Computed values

Pb3As2Te2S4 [R-3m]; r2SCAN shifted to the HSE06 gap+SOC; calculated excess of the optical onset over the energy gap 0.20 eV; direct absorption onset at α = 10 μm⁻¹ 1.27 eV; linear absorption coefficient (direct transitions, 589 nm) 58 per μm; ideal solar cell efficiency for a 0.5 μm thick absorber with direct absorption only 11.0 %
low-temperature monoclinic BaBiO3 [P21/c]; r2SCAN shifted to the HSE06 gap; calculated excess of the optical onset over the energy gap 1.09 eV; direct absorption onset at α = 10 μm⁻¹ 1.81 eV; linear absorption coefficient (direct transitions, 589 nm) 56 per μm; ideal solar cell efficiency for a 0.5 μm thick absorber with direct absorption only 7.3 %
AmCl4 [P-1]; r2SCAN+rVV10 shifted to the HSE06 gap; calculated excess of the optical onset over the energy gap 0.08 eV; direct absorption onset at α = 10 μm⁻¹ 2.93 eV; linear absorption coefficient (direct transitions, 589 nm) 0.00 per μm; ideal solar cell efficiency for a 0.5 μm thick absorber with direct absorption only 7.2 %
RbLiUSe3 [Cmcm]; r2SCAN+rVV10 shifted to the HSE06 gap; calculated excess of the optical onset over the energy gap 0.12 eV; direct absorption onset at α = 10 μm⁻¹ 2.74 eV; linear absorption coefficient (direct transitions, 589 nm) 0.00 per μm; ideal solar cell efficiency for a 0.5 μm thick absorber with direct absorption only 9.2 %
Cs2La2PaSe6 [C2/m]; r2SCAN+rVV10 shifted to the HSE06 gap; calculated excess of the optical onset over the energy gap 0.01 eV; direct absorption onset at α = 10 μm⁻¹ 4.32 eV; linear absorption coefficient (direct transitions, 589 nm) 0.00 per μm; ideal solar cell efficiency for a 0.5 μm thick absorber with direct absorption only 12.8 %
CuIn3P2Te2 [P-4m2]; r2SCAN+rVV10 shifted to the HSE06 gap; calculated excess of the optical onset over the energy gap 0.04 eV; direct absorption onset at α = 10 μm⁻¹ 2.09 eV; linear absorption coefficient (direct transitions, 589 nm) 10 per μm; ideal solar cell efficiency for a 0.5 μm thick absorber with direct absorption only 24.4 %
Ag2NiCr2S6 [C2/m]; r2SCAN shifted to the HSE06 gap; calculated excess of the optical onset over the energy gap 0.22 eV; direct absorption onset at α = 10 μm⁻¹ 1.53 eV; linear absorption coefficient (direct transitions, 589 nm) 18 per μm; ideal solar cell efficiency for a 0.5 μm thick absorber with direct absorption only 26.6 %
K3Sr2IrO6 [C2/m]; r2SCAN shifted to the HSE06 gap; calculated excess of the optical onset over the energy gap 0.02 eV; direct absorption onset at α = 10 μm⁻¹ 1.74 eV; linear absorption coefficient (direct transitions, 589 nm) 0.84 per μm; ideal solar cell efficiency for a 0.5 μm thick absorber with direct absorption only 15.7 %
C13H15ClO [P-1]; r2SCAN+rVV10 shifted to the HSE06 gap; calculated excess of the optical onset over the energy gap 0.01 eV; direct absorption onset at α = 10 μm⁻¹ 3.52 eV; linear absorption coefficient (direct transitions, 589 nm) 0.00 per μm; ideal solar cell efficiency for a 0.5 μm thick absorber with direct absorption only 1.2 %
K2Cu2HfS4 [C2/m]; r2SCAN shifted to the HSE06 gap; calculated excess of the optical onset over the energy gap 0.90 eV; direct absorption onset at α = 10 μm⁻¹ 2.83 eV; linear absorption coefficient (direct transitions, 589 nm) 3.4 per μm; ideal solar cell efficiency for a 0.5 μm thick absorber with direct absorption only 16.0 %